Computed values

compound; space group; theory; result
BaRh4As12; Im-3; r²SCAN; "imaginary part of the interband dielectric function at 3 eV 28; imaginary part of the interband dielectric function at 5 eV 11"
TaW6Ru; P4/mmm; PBEsol+DMFT; "largest lasting magnetic moment of any d shell in the paramagnetic regime 0.170 Bohr magnetons; maximum short-time (τ = 0) d-shell moment 1.558 Bohr magnetons; quasiparticle mass enhancement 1.049"
KCeZnTe3; Cmcm; r2SCAN+rVV10; "E_hull 20 meV per atom; cohesion energy 3.68 eV/atom; density 5.08 g cm⁻³; formation energy per atom including spin-orbit coupling -1.261 eV/atom"
rock-salt GaP; -; HSE06; "density of states within about 0.2 eV of the Fermi energy 0.433 states/eV per atom; Fermi-surface average of v_F 9.571 10⁵ m/s"
SrAg2InSn; Imm2; r²SCAN; DOS(E_F) 0.40 per eV per atom
Ca2B8O13(OH)2; P-1; r²SCAN; "elastic tensor component C11 190 GPa; elastic tensor component C12 35.6 GPa; elastic tensor component C13 51.6 GPa; elastic tensor component C22 108 GPa; elastic tensor component C23 34.3 GPa; elastic tensor component C33 89.4 GPa"
LiScPdGe; P4/nmm; GGA-PBEsol; volume per atom 16.3 Å³ per atom
Fe3Ni2CuSi12; P4/mmm; r²SCAN; net magnetic moment μ 0.00 μB/atom